First-principles data

When ScTa2O2N3 [Cmcm, No. 63] is calculated with r²SCAN, the calculated Kane parameter Ep for the transition across the lowest direct bandgap is 1.67 eV.
When barium azide (Ba(N3)2) [I422, No. 97] is calculated with r²SCAN, the crystal density is 3.06 g cm⁻³, the formation energy ΔEcp relative to the most competing phases is 80 meV atom⁻¹ and the cohesive energy is 4.61 eV/atom. As measured, Ba(N3)2 (P21/m) has a density of 3.22 g/cm³.